1. LaAlBr6 (Pnna): PBEsol, at the ground state's structure estimated energy separation from the Ce³⁺ 5d state to the conduction band minimum 0.91 eV
2. BiScS3 (P2_1/m, monoclinic), iron incorporated on the scandium sublattice: r2SCAN+rVV10 with HSE06 band edges no. of unpaired e⁻ (charge 0) 5, no. of unpaired e⁻ (charge -1) 4
3. monoclinic ZrO2, nitrogen incorporated on the oxygen sublattice neighboring titanium incorporated on the zirconium sublattice: r2SCAN meta-GGA energy of the lowest-lying structure found with net charge -1 and pair distance 3.88 Å, referenced to the closest pair 0.08 eV, energy of the lowest-lying structure found with net charge -1 and pair distance 4.05 Å, referenced to the closest pair 0.14 eV, energy of the lowest-lying structure found with net charge -1 and pair distance 4.27 Å, referenced to the closest pair 0.12 eV, energy of the lowest-lying structure found with net charge -1 and pair distance 4.4 Å, referenced to the closest pair 0.13 eV, energy of the lowest-lying structure found with net charge -1 and pair distance 4.47 Å, referenced to the closest pair 0.11 eV, energy of the lowest-lying structure found with net charge -1 and pair distance 4.52 Å, referenced to the closest pair 0.03 eV
4. CaFe2P2 (I4/mmm, tetragonal): r2SCAN meta-GGA rms vibrational amplitude of calcium in the c direction at 298 K 0.103 angstrom, square root of the mean-square displacement (MSD) of Ca along an axis normal to c at 298 K 0.096 angstrom, rms vibrational amplitude of iron in the c direction at 298 K 0.097 angstrom, square root of the mean-square displacement (MSD) of Fe along an axis normal to c at 298 K 0.071 angstrom, rms vibrational amplitude of phosphorus in the c direction at 298 K 0.095 angstrom, square root of the mean-square displacement (MSD) of P along an axis normal to c at 298 K 0.081 angstrom
5. CaAgSeF (P4/nmm, tetragonal), p-type transport: HSE06+SOC Seebeck coefficient at room temperature and a carrier concentration of 1e+18 cm⁻³ 556 μV K⁻¹, Seebeck coefficient at room temperature and a carrier concentration of 1e+19 cm⁻³ 360 μV K⁻¹, Seebeck coefficient at room temperature and a carrier concentration of 1e+20 cm⁻³ 185 μV K⁻¹, Seebeck coefficient at room temperature and a carrier concentration of 1e+21 cm⁻³ 81 μV K⁻¹
6. KTlCu4Nb2S8 (Pm, monoclinic): r2SCAN meta-GGA cell volume per atom 23.5 Å3/atom
7. MoCr4Ru (F-43m, cubic): r2SCAN meta-GGA C_abs/V of a small sphere in water (400–700 nm) 8.7 μm²/μm³, C_abs/V of a small sphere in water (700–1350 nm) 2.4 μm²/μm³
8. Gd3UO4Br4 (Amm2): r2SCAN+rVV10 electron effective mass along b 27 m0, electron effective mass along a 40 m0
9. MgTiPdPt (F-43m, cubic): r2SCAN meta-GGA stiffness matrix element C11 176 GPa, stiffness matrix element C12 147 GPa, stiffness matrix element C44 73.3 GPa
10. Na3Sc3TiTe8 (R-3m, rhombohedral): r2SCAN+rVV10 electric field gradient Vzz at Na -0.143 ×10²¹ V/m², electric field gradient asymmetry η at the sodium nucleus 0.10, magnitude of CQ(Na) 0.359 MHz, highest zero-field quadrupole resonance frequency of the Na nuclei 0.180 MHz, electric field gradient Vzz at Sc -0.68 ×10²¹ V/m², electric field gradient asymmetry η at the scandium nucleus 0.11
11. PdSn4 (0 0 1) surface (Ccce, orthorhombic), terminated by 2 Sn, with Pd beneath: r2SCAN meta-GGA half the trace of the surface stress tensor (tensile positive) 0.1 N/m
12. Zn2Ni3O8 (C2/m, monoclinic): r2SCAN+U stiffness matrix element C11 255 GPa, stiffness matrix element C12 95.0 GPa, stiffness matrix element C13 137 GPa, stiffness matrix element C22 341 GPa, stiffness matrix element C23 109 GPa, stiffness matrix element C33 290 GPa